First-principles data

Task: estimate the r2SCAN shifted to the HSE06 gap+SOC result for Ba2Pb(AsO4)2 (R-3m).
Answer: ordinary index n_o at 589 nm (E ⊥ c) 1.95 and real part of the refractive index for E ∥ c at 589 nm 1.98

Q: What does r2SCAN+rVV10 shifted to the HSE06 gap give for ZrSn2Cl8 (C2/m)?
A: The refractive index along the b axis at 589 nm is 2.17, the index of refraction at 589 nm for light polarized 13° from the c-axis is 2.20 and the refractive index at 589 nm for light polarized at 32° to a is 2.24.

Task: estimate the r2SCAN+rVV10 shifted to the HSE06 gap result for Sr3CaPa2P6 (C2/m).
Answer: refractive index at 589 nm normal to the ab plane 3.60, refractive index along the a axis at 589 nm 4.34 and refractive index along the b axis at 589 nm 4.42

Task: estimate the r2SCAN shifted to the HSE06 gap result for tetragonal double perovskite Sr2CdWO6 (I4/m).
Answer: ordinary index n_o at 589 nm (E ⊥ c) 2.11 and real part of the refractive index for E ∥ c at 589 nm 2.12

Task: estimate the r2SCAN+rVV10 shifted to the HSE06 gap result for SrGa2Te4 (I4/m).
Answer: ordinary index n_o at 589 nm (E ⊥ c) 3.26 and real part of the refractive index for E ∥ c at 589 nm 3.67

Task: estimate the r2SCAN shifted to the HSE06 gap result for Ac2(CN2)NCl (Cmmm).
Answer: refractive index along the a axis at 589 nm 2.18, refractive index along the b axis at 589 nm 2.21 and real part of the refractive index for E ∥ c at 589 nm 2.13

Q: What does r2SCAN+rVV10 shifted to the HSE06 gap give for Tl3Mg2Br7 (Cmmm)?
A: The refractive index along the a axis at 589 nm is 2.11, the refractive index along the b axis at 589 nm is 2.10 and the real part of the refractive index for E ∥ c at 589 nm is 2.13.

Task: estimate the r2SCAN+rVV10 shifted to the HSE06 gap result for NaGdPo2 (R-3m).
Answer: ordinary index n_o at 589 nm (E ⊥ c) 3.71 and real part of the refractive index for E ∥ c at 589 nm 3.15

Q: What does r2SCAN+U+rVV10 shifted to the HSE06 gap give for FeZrI6 (P-31m)?
A: The ordinary index n_o at 589 nm (E ⊥ c) is 2.52 and the real part of the refractive index for E ∥ c at 589 nm is 2.76.

Task: estimate the r2SCAN+U shifted to the HSE06 gap result for Ba2MnNbO6 (C2/c).
Answer: refractive index at 589 nm for light polarized at 33° to a 2.31, refractive index along the b axis at 589 nm 2.33 and index of refraction at 589 nm for light polarized 51° from the c-axis 2.36

Task: estimate the r2SCAN+rVV10 shifted to the HSE06 gap result for Ra2AsCl (R-3m).
Answer: ordinary index n_o at 589 nm (E ⊥ c) 2.85 and real part of the refractive index for E ∥ c at 589 nm 2.70

Task: estimate the r2SCAN+rVV10 shifted to the HSE06 gap result for C20H14CuO10 (P-1).
Answer: principal refractive index at 589 nm (10° from b) 1.55, refractive index at 589 nm for light polarized at 34° to a 1.86 and index of refraction at 589 nm for light polarized 30° from the c-axis 2.13